| Compound | Theory | Spin moment of Ti [μB] | Spin moment of Co [μB] |
|---|---|---|---|
| half-Heusler titanium cobalt antimonide | LDA | 0.00 | 0.00 |